First-principles data

zinc-blende BN (110)/cubic RuAl (110); r2SCAN+rVV10 (remark: this method missed its lab check); film electronic permittivity (out-of-plane) 4.48